Calculated properties

Ruddlesden–Popper Sr$_3$Ti$_2$O$_7$ (space group I4/mmm, tetragonal) by r²SCAN -> unit cell volume (Z = 2) 309.8 Å³, volume per atom 12.91 Å³
MgZnPt2O6 (space group R3) by optB86b-vdW -> unit cell volume (hexagonal axes) 321.9 Å³, number of formula units Z 3
CsRhSn2S6 (space group P-31m) by GGA-PBE -> volume of the conventional unit cell (10 atoms) 307.2 Å³
LiNbSe$_3$ (space group C2/m, monoclinic) by GGA-PBEsol -> unit cell volume (Z = 4) 422.2 Å³